We ran MEAM (force field) on Mn3FeNi12 (P4/mmm) and found that its unit cell volume (16 atoms) is 180.4 Å³ and its volume per atom is 11.28 Å³. When Ti₄Nb₃Pt₅B₁₅ (P3m1) is calculated with DFT (r2SCAN), the unit cell volume is 276.5 Å³, the number of atoms in the cell is 27 and the volume per atom is 10.24 Å³.